When CaPd2Pt3 [P6/mmm] is calculated with r²SCAN, the average interband dielectric loss factor ε″ over the 800–2500 nm band is 43.